Calculated properties

| Formula | Space group | Functional | Result |
|---|---|---|---|
| InMgLi₂ | F4̄3m | DFT (r2SCAN) | unit cell volume (Z = 4) 313.4 Å³; volume per atom 19.59 Å³ |
| Pd5Be2Tl | P4/mmm | DFT (r2SCAN) | unit cell volume 111.0 Å³; number of atoms in the cell 8; volume per atom 13.87 Å³ |